DFT results

r2SCAN predicts that CrGeO₆Sr₂ in Fm-3m has a volume of the conventional unit cell (Z = 4) of 444.0 Å³ and a volume per atom of 11.10 Å³. r2SCAN+rVV10 gives CsSe₂Y in R-3m a volume of the conventional unit cell (hexagonal axes, 12 atoms) of 383.6 Å³ and a volume per atom of 31.97 Å³.